Computed values

Crystal & Space group & Case & Method & Remark & Result \\
\hline
Ti4Pd3Pt & Fmm2 & - & TPSS & doubtful: it includes the strain energy of another functional's geometry & formation energy from the elements -0.63 eV per atom \\
SrAl2GeO6 & C2/c & N incorporated on the O sublattice (NO), 8f site at (0.14, 0.21, 0.7), most favorable growth conditions for the defect & r²SCAN with HSE06 band edges & - & formation energy E_f of the defect with charge +1 for a Fermi level at the top of the valence band 2.12 eV; formation energy E_f of the defect with charge 0 for a Fermi level at the top of the valence band 3.27 eV; formation energy E_f of the defect with charge -1 for a Fermi level at the top of the valence band 6.03 eV \\
Ag2Al2Te3S & C2 & S on Al's site & r²SCAN+rVV10 with HSE06 band edges & further charges may be stable & ZPL position for hole capture by a center of charge -2 1.49 eV; reorganization energy for hole capture by the q = -2 defect 0.28 eV; average phonon energy for hole capture in charge state -2 14 meV; classical barrier ΔEb for non-radiative hole capture in the -2 charge state 1.28 eV; luminescence peak if a centre of charge -2 captures a hole radiatively 1.21 eV; 300 K emission peak width (FWHM) for capture of a VBM hole by the -2 charge state 0.29 eV \\
Tl6ReCl12 & R-3 & - & r²SCAN+rVV10 & - & PDOS(EF) of thallium 6s orbitals per eV per atom of Tl 0.36; PDOS(EF) of thallium 6p orbitals per eV per atom of Tl 0.031; PDOS(EF) of rhenium 5d orbitals per eV per atom of Re 1.48; PDOS(EF) of chlorine 3p orbitals per eV per atom of Cl 0.37 \\